First-principles data

At the r2SCAN level, Hf₄AgSi₄ (C2/m, #12) shows a heat of formation of -0.69 eV per atom.
According to r2SCAN+rVV10, CsInUTe3 (P21/m) has a heat of formation of -0.97 eV per atom.
At the r2SCAN level, Ta₄Pd (Fmmm, #69) shows a heat of formation of -0.12 eV per atom.
At the PET-OMat-S (machine-learned potential) level, MnPbAl₂ (I4/mmm, #139) shows a heat of formation of 0.29 eV per atom.
At the r2SCAN+U level, K2Np3O8(SeO3)2 (P-1) shows a heat of formation of -2.32 eV per atom.
At the r2SCAN level, MnNiSn (F4̄3m, #216) shows a heat of formation of -0.20 eV per atom.
According to vdW-DF, TiInSeS (R3m) (remark: doubtful: it includes the strain energy of another functional's geometry) has a heat of formation of -1.04 eV per atom.
According to optB86b-vdW, Cd2MnI6 (P-31m) (remark: doubtful: it includes the strain energy of another functional's geometry) has a heat of formation of -0.83 eV per atom.